Simulation summary

## Nb2VB4 (Immm)
DFT-r2SCAN results
electrons per atom (filled shells, Nb 4d): 4.1
band centre from the Fermi level (filled shells, Nb 4d): -3.37 eV
electrons per atom (filled shells, V 3d): 3.8
band centre from the Fermi level (filled shells, V 3d): -2.88 eV
electrons per atom (filled shells, B 2p): 2.5
band centre from the Fermi level (filled shells, B 2p): -5.25 eV

## AuGa2Y5 (I4/mcm, tetragonal)
DFT-r2SCAN results
electrons per atom (filled shells, Ga 4p): 2.6
band centre from the Fermi level (filled shells, Ga 4p): -1.76 eV

## C18H34MgN4O14 (P-1, triclinic)
r²SCAN+rVV10 results
electrons per atom (filled shells, N 2p): 3.8
band centre from the valence band top (filled shells, N 2p): -5.88 eV
electrons per atom (filled shells, H 1s): 0.5
band centre from the valence band top (filled shells, H 1s): -6.35 eV
electrons per atom (filled shells, C 2p): 2.6
band centre from the valence band top (filled shells, C 2p): -5.28 eV

## Y6In2N (Fm-3m)
DFT-r2SCAN results
electrons per atom (filled shells, N 2p): 4.1
band centre from the Fermi level (filled shells, N 2p): -4.45 eV

## BO8Si3Tl (P-1, triclinic)
DFT-r2SCAN results
electrons per atom (filled shells, B 2p): 1.1
band centre from the valence band top (filled shells, B 2p): -5.65 eV
electrons per atom (filled shells, O 2p): 5.1
band centre from the valence band top (filled shells, O 2p): -3.24 eV

## La4ScAg5 (P4/mmm)
DFT-r2SCAN results
electrons per atom (filled shells, La 5d): 2.3
band centre from the Fermi level (filled shells, La 5d): -1.68 eV
electrons per atom (filled shells, La 4f): 0.1
band centre from the Fermi level (filled shells, La 4f): -1.49 eV
electrons per atom (filled shells, Sc 3d): 1.7
band centre from the Fermi level (filled shells, Sc 3d): -1.60 eV

## C18H10CuN4O4 (P-1, triclinic)
r²SCAN+rVV10 results
electrons per atom (filled shells, N 2p): 3.4
band centre from the valence band top (filled shells, N 2p): -4.43 eV
electrons per atom (filled shells, H 1s): 0.7
band centre from the valence band top (filled shells, H 1s): -6.04 eV

## CuIrNiSr (R3m, rhombohedral)
DFT-r2SCAN results
electrons per atom (filled shells, Ni 3d): 8.9
band centre from the Fermi level (filled shells, Ni 3d): -1.81 eV
electrons per atom (filled shells, Ir 5d): 8.4
band centre from the Fermi level (filled shells, Ir 5d): -2.51 eV
electrons per atom (filled shells, Cu 3d): 9.7
band centre from the Fermi level (filled shells, Cu 3d): -3.16 eV